DFT results

Within DFT (r2SCAN), orthorhombic intermetallic Ti6Fe5Ir (space group Cmmm) is found to have a mean Bader charge (Ti) of 1.30 e, a mean Bader charge (Fe) of -1.13 e and a mean Bader charge (Ir) of -2.20 e. hexagonal hafnium nickel germanide (HfNiGe) (space group P-6m2) was studied in PBEsol+DMFT, where its calculated band gap equals 0.0 eV.